fluorite-type SrCl2, (001) in-plane biaxial strain of +2% / r²SCAN+D3(BJ)-ATM / ε_s: 8; vs experimental value: unstrained SrCl2 (Fm-3m): static permittivity = 9.19 (298 K)